- zinc-blende BP (F4̄3m, No. 216), bands: hse06, direction: fastest, kelvin: 300, field: 100, length: 50: ensemble Monte Carlo (on r2SCAN's valleys corrected by HSE06) electron mobility along the field by Monte Carlo 1800 cm²/(V s)
- kyanite (Al₂SiO₅), at 600 kelvin: r2SCAN frequency below which heat is carried in 100 nm grains (50%) 143 cm-1, frequency below which heat is carried in 100 nm grains (90%) 340 cm-1
- MgO, hydrogen in an interstitial position paired with a sodium dopant on a magnesium site: PBE0 binding energy (positive if they attract) (Na_Mg(-1) + H_i(+1) → Na_Mg–H_i(0)) 0.83 eV, binding energy (positive if they attract) (Na_Mg(-1) + H_i(-1) → Na_Mg–H_i(-2)) -0.28 eV
- Ag₂SiTe₂Se (Cmc2₁, No. 36), p-type conduction: r2SCAN + SOC (remark: The undoped crystal's own electrons and holes change the coefficient by 10 μV/K or more up to 10¹⁸ per cm³ at 600 K and up to 10¹⁹ at 900 K, and the second set's often at heavier doping and lower temperature too. Those values hang on the gap, and on giving electrons and holes the same relaxation time. r2SCAN usually makes a gap too narrow. HSE06 gives these bands a gap of 1.03 eV) Seebeck coefficient at 900 K (doping 1e+18 per cm³) 33 μV/K, Seebeck coefficient at 900 K (doping 1e+19 per cm³) 424 μV/K, Seebeck coefficient at 900 K (doping 1e+20 per cm³) 270 μV/K, Seebeck coefficient at 900 K (doping 1e+21 per cm³) 115 μV/K
- BiSb₂ (P3̄m1, No. 164): r2SCAN+rVV10 electrons per atom (filled shells, Sb 5p) 3.2, band centre from the Fermi level (filled shells, Sb 5p) -3.19 eV
- C₁₀H₁₀FeN₁₂O₂ (P2₁/c, No. 14): r2SCAN+rVV10 computed band gap 1.20 eV
- Mg₂ZnTe₃ (Cc, No. 9): HSE06 lowest optical phonon at the zone centre (negative if imaginary) 42.18 cm⁻¹
- orthorhombic Ga₂Se₃ (Imm2, No. 44): HSE06 computed least direct gap 1.72 eV, computed band gap with spin-orbit coupling 1.60 eV [experimental value: Ga2Se3 (phase not stated): band gap 1.9 eV; Ga2Se3 (α, sphalerite, F-43m): smallest direct gap 2.1 eV]
- CaGa2Se4 (I422), Ga on Ca's site, in the growth that favours it most: r2SCAN+rVV10 with HSE06 band edges formation energy with Fermi level at valence band top (charge +1) 0.58 eV, formation energy with Fermi level at valence band top (charge 0) 1.43 eV, formation energy with Fermi level at valence band top (charge -1) 2.38 eV, formation energy with Fermi level at valence band top (charge -2) 5.75 eV
- Cs₂Nb₄O₁₁ (Imma, No. 74): r2SCAN shifted to the HSE06 gap onset of direct absorption at 1 per μm 4.76 eV, computed onset above band gap 0.19 eV, onset of direct absorption at 10 per μm 5.03 eV, direct absorption at 589 nm 0.00 per μm, efficiency of an ideal solar cell 0.5 μm thick by direct absorption 0.0 %
- Zn₂AsBr (P4̄m2, No. 115): PET-OMAD-S (machine-learned potential) elastic constant C44 18.75 GPa, Poisson's ratio (Hill average) 0.319, longitudinal speed of sound in a polycrystal 3.697 km/s, transverse speed of sound in a polycrystal 1.905 km/s, elastic Debye temperature 219.2 K
- PbSb2O6-type SrSb2O6 (P-31m): r2SCAN mean Bader basin volume (Sr) 17.9 Å³, mean Bader basin volume (Sb) 9.1 Å³, mean Bader basin volume (O) 15.8 Å³
- BaInSn (Imm2, No. 44): r2SCAN sunlight absorbed by an opaque piece 48 %, daylight through a 10 nm film 22 %, width of hyperbolic range 0.00 eV, mean interband ε2 from 800 to 2500 nm 23
- BaSr4Ca3 (P4/mmm): r2SCAN field gradient's asymmetry (Ba) 0.05, field gradient's asymmetry (Sr) 0.08
- YSeS (Immm, No. 71), n-type carriers: r2SCAN + SOC (remark: The undoped crystal's own electrons and holes change the coefficient by 10 μV/K or more up to 10¹⁸ per cm³ at 600 K and up to 10¹⁹ at 900 K, and the second set's often at heavier doping and lower temperature too. Those values hang on the gap, and on giving electrons and holes the same relaxation time. r2SCAN usually makes a gap too narrow. HSE06 gives these bands a gap of 1.24 eV) Seebeck coefficient at 300 K (doping 1e+18 per cm³) -600 μV/K, Seebeck coefficient at 300 K (doping 1e+19 per cm³) -402 μV/K, Seebeck coefficient at 300 K (doping 1e+20 per cm³) -209 μV/K, Seebeck coefficient at 300 K (doping 1e+21 per cm³) -50 μV/K
- Ru₃PdGa₄ (Pmmm, No. 47): r2SCAN shear modulus 98.0 GPa, Young's modulus 254 GPa, Poisson ratio 0.30, density 10.5 g/cm³, hydrostatic bulk modulus 209 GPa, universal anisotropy index 0.03
- Fr₄HBr₃ (Cmmm, No. 65): r2SCAN+rVV10 shifted to the HSE06 gap onset of direct absorption at 1 per μm 4.06 eV, computed onset above band gap 0.30 eV, onset of direct absorption at 10 per μm 4.45 eV, direct absorption at 589 nm 0.00 per μm, efficiency of an ideal solar cell 0.5 μm thick by direct absorption 0.0 %
- Hf2Zr3Ni2 (C2/m): r2SCAN (remark: metallic, and in good metals electrons carry most of the heat) bulk over shear modulus 2.87, longitudinal sound speed 4.32 km/s, transverse sound speed 2.11 km/s, mean sound speed 2.37 km/s, Debye temperature 263 K, minimum lattice thermal conductivity 0.66 W/(m K)
- FeIr₆Pt (P4/mmm, No. 123), silver dopant on an iridium site (next to 2 Fe, 8 Ir and 2 Pt), site fraction 1/24: mBEEF density of states within about 0.4 eV of the Fermi level 1.039 states/eV per atom, spin polarisation near the Fermi level 14.44 %, net spin moment of the cell 12.7 μB, largest spin moment on one atom 3.236 μB
- NbVCu (P2₁/m, No. 11): r2SCAN states at the Fermi level 0.79 per eV per atom
- Bi3Mg2Sb3O14 (R-3m): r2SCAN energy above hull 7 meV/atom, cohesive energy 4.40 eV/atom, density 7.49 g/cm³, formation energy with spin-orbit coupling -1.701 eV/atom
- CrTe2I (C2/m), sheet, 2 layers: r2SCAN+D3(BJ) cleavage energy 0.32 J/m²
- Ag₂ZnPbTe₄ (I4̄2m, No. 121), external pressure of 4 GPa: PBEsol (remark: without LO-TO splitting) top optical phonon 212 cm⁻¹
- Y₂Au₆Zn (P3̄m1, No. 164): r2SCAN states at the Fermi level per eV per atom of its element (Y 4d) 0.69, states at the Fermi level per eV per atom of its element (Au 5d) 0.059, states at the Fermi level per eV per atom of its element (Zn 3d) 0.007
- CuAu-type InGaP₂, magnesium dopant on an indium site, at the allowed chemical potentials that minimize its formation energy: r2SCAN with HSE06 band edges formation energy with Fermi level in mid gap 0.34 eV
- Au6Zn8In (R-3): r2SCAN elastic constant (C11) 140 GPa, elastic constant (C12) 86.4 GPa, elastic constant (C13) 83.6 GPa, elastic constant (C33) 162 GPa, elastic constant (C44) 16.5 GPa, elastic constant (C14) 0.2 GPa
- SrGdCrO₄ (I4mm, No. 107): HSE06 sizes of the largest moments within atomic spheres (Gd) 6.87 μB, sizes of the largest moments within atomic spheres (Cr) 2.34 μB
- Yb₂Te₂S₂O₁₃ (P1̄, No. 2): HSE06 computed band gap 4.30 eV
- C₁₁H₈AgN₃O₃S (P1̄, No. 2): r2SCAN+rVV10 field gradient Vzz (Ag) 20.1 ×10²¹ V/m², field gradient's asymmetry (Ag) 0.17, field gradient Vzz (S) 1.91 ×10²¹ V/m², field gradient's asymmetry (S) 0.46, quadrupole coupling size (S) 3.20 MHz, highest NQR line (S) 1.66 MHz
- Zn(VO)₂(PO₄)₂ (Fdd2, No. 43): r2SCAN+U density 4.10 g/cm³
- monoclinic WO₃ (P2₁/c, No. 14), +3% uniaxial deformation along [010]: r2SCAN0+SOC (remark: doubtful: the cells may differ in a second way, such as a distortion that only some of them made, so their differences needn't come from the stated change) computed smallest direct gap 3.702 eV, energy relative to the unstrained cell -0.614 meV/atom, uniaxial stress, positive in tension 0.613 GPa [experimental value: unstrained WO3 (P21/c): smallest direct gap 3.5 eV (direct optical gap, photoelectrochemical)]
- Tb11In6Ge4 (I4/mmm): r2SCAN electrons per atom (filled shells, Ge 4s) 1.4, band centre from the Fermi level (filled shells, Ge 4s) -8.15 eV, electrons per atom (filled shells, Ge 4p) 3.1, band centre from the Fermi level (filled shells, Ge 4p) -1.90 eV